Within HISS, Co5PdHfGe4 (Amm2) is found to have a unit-cell volume of 281.4 Å³ and a number of atoms in the cell of 22.

Within GGA-PBEsol, Sc₆As₃Sb₂Bi (C2/m, No. 12) is found to have a unit-cell volume of 535.9 Å³ and a number of formula units Z of 2.

Within rev-vdW-DF2, Zr3Te4 (R-3m) is found to have a unit-cell volume (hexagonal axes) of 590.7 Å³ and a number of atoms in the cell of 21.

Within r2SCAN+rVV10, CsNa2Sb (Fm-3m) is found to have a unit-cell volume of 512.5 Å³ and a number of atoms in the cell of 16.

NbSiC2 (P3m1) was studied in r²SCAN, where its unit-cell volume equals 49.32 Å³ and its number of formula units Z equals 1.

ordered Hf₀.₅Ti₀.₅B (Pmn2₁, No. 31) was studied in PET-OMat-S (machine-learned potential), where its unit-cell volume equals 94.86 Å³ and its number of atoms in the cell equals 8.

defect chalcopyrite HgIn₂Te₄ was studied in GGA-PBEsol, where its unit-cell volume equals 482.2 Å³ and its number of formula units Z equals 2.

Within PET-MAD-S 1.6 (machine-learned potential), ferroelectric LiNbO3 (R3c) is found to have a unit-cell volume (hexagonal axes) of 316.1 Å³ and a number of atoms in the cell of 30.

Within r²SCAN, Ti₈CoZn₃ (P4/mmm, No. 123) is found to have a unit-cell volume of 188.1 Å³ and a number of formula units Z of 1.

Within PET-OMat-S (machine-learned potential), Co₂Ti₃Al₃ (P4/mmm, No. 123) is found to have a unit-cell volume of 114.8 Å³, a number of atoms in the cell of 8 and a volume per atom of 14.35 Å³.

ordered Ru₃Al₂Si₀.₅Ge₀.₅ (C2/m, No. 12) was studied in GGA-PBEsol, where its unit-cell volume (24 atoms) equals 312.2 Å³.

InGa₃Al₄N₆P₂ (Cm, No. 8) was studied in PET-OMAD-S (machine-learned potential), where its unit-cell volume equals 431.1 Å³ and its number of formula units Z equals 2.

Within GGA-PBEsol, HfZn₇ (Fm3̄m, No. 225) is found to have a unit-cell volume of 492.7 Å³ and a number of formula units Z of 4.

Within HSE, CrWMo₂Pt₈ (I4/mmm, No. 139) is found to have a unit-cell volume (Z = 2) of 358.6 Å³ and a volume per atom of 14.94 Å³.

Within optB88-vdW, Ba2Bi (I4/mmm) is found to have a unit-cell volume (12 atoms) of 532.9 Å³ and a volume per atom of 44.41 Å³.

Cu₂VO₃(PO₄) (Cm, No. 8) was studied in r²SCAN, where its unit-cell volume (Z = 2) equals 264.2 Å³ and its volume per atom equals 12.01 Å³.

Within r²SCAN, ordered In₀.₇₅Al₀.₂₅Sb (Pmm2, No. 25) is found to have a unit-cell volume of 269.0 Å³, a number of atoms in the cell of 8 and a volume per atom of 33.63 Å³.

Within r²SCAN, Cs₄Mo₅O₁₅(P₂O₇) (C222₁, No. 20) is found to have a unit-cell volume of 2479 Å³ and a number of atoms in the cell of 132.

ordered Ge₀.₂₅Si₀.₇₅ (R3m, No. 160) was studied in GGA-PBEsol, where its unit-cell volume (hexagonal axes, 48 atoms) equals 991.1 Å³ and its volume per atom equals 20.65 Å³.

Fe₂Au₃Ni₃ (P4̄m2, No. 115) was studied in MACE-MPA-0 (machine-learned potential), where its unit-cell volume (Z = 1) equals 111.8 Å³.

Sr₂NCl (strontium nitride chloride) (Fd3̄m, No. 227) was studied in SevenNet-l3i5+D3(BJ) (machine-learned potential), where its unit-cell volume equals 1454 Å³ and its number of formula units Z equals 16.

Within GGA-PBEsol, La2CoIr3B4C2 (P42/nnm) is found to have a unit-cell volume (Z = 2) of 300.6 Å³.

Nb3MnP4 (P-6m2) was studied in r2SCAN+rVV10, where its unit-cell volume (Z = 4) equals 493.4 Å³.

Within GGA-PBEsol, Mn₂FePd₃Ni₃ (R32, No. 155) (remark: not the ground state) is found to have a unit-cell volume (hexagonal axes) of 341.6 Å³ and a number of atoms in the cell of 27.